First-principles data

orthorhombic Mg2Hg2STe2Se in Amm2 by PET-OMat-S (machine-learned potential) (remark: without LO-TO splitting) -> ω_max(Γ) 296 cm^-1
monoclinic AuKFrSb in P21/m by r²SCAN+rVV10 -> E_form -0.58 eV atom⁻¹
monoclinic In8Ba8O19 in Cm, Ba monovacancy (V_Ba), Wyckoff site 4b, x = 0.02, y = 0.36, z = 0.99 by HSE06 -> (0/−2) transition level above the valence band 1.20 eV, (0/−2) transition level below the conduction band 1.31 eV
orthorhombic osmium hexafluoride by r²SCAN+rVV10 -> hole mass parallel to the c-axis 15 m_e, hole effective mass along a 33 m_e
trigonal HfSe2(0001)/TiO2(101) [I41/amd] interface by r²SCAN+rVV10 -> work per unit area to separate the interface into two free surfaces 0.265 J/m^2, shortest interatomic distance across the interface 2.86 Å, interface dipole potential -0.130 eV
trigonal TiGaTeSe2Cl in P-3m1 by r²SCAN+D4 -> bulk modulus 25 GPa
monoclinic Sr2P2Se6 in P21/c, neutral Sr monovacancy (V_Sr), Sr-rich limit by r²SCAN+rVV10 -> unrelaxed defect formation energy 7.67 eV, net moment change 1.9 μ_B
monoclinic TcKF5 in C2/c by HSE06 -> computed energy gap 3.51 eV
tetragonal Ti2Mn2O5Br2 in I4/mmm by r²SCAN+U+rVV10 -> in-plane (ab) hole effective mass 1.7 m_e
orthorhombic Ag2GeS3 in Cmc21, Al atom occupying a Ge lattice site (Al_Ge), under the most favorable growth conditions for the defect by r²SCAN with HSE06 band edges -> energy of defect formation with the Fermi level at the gap centre 0.36 eV
trigonal OsNaTeO6 in P312 by r²SCAN -> effective mass of electrons in the (001) plane 1.2 m_e
wurtz-stannite CdCu2SiS4, small electron polaron by r²SCAN (remark: no self-trapped carrier was found) -> trapping energy 0.00 eV